Computed values

BaTiF<sub>5</sub> [Imma]
functional: DFT (r2SCAN)
volume of the conventional unit cell (28 atoms): 440.4 Å³

CoAuO<sub>2</sub> [R-3m]
functional: r2SCAN+U
conventional cell volume (hexagonal axes): 131.9 Å³
number of formula units Z: 3